With GGA-PBEsol, we obtain for Zr3In4 (space group P4/mbm, No. 127) a unit cell volume of 323.3 Å³ and a number of atoms in the cell of 14.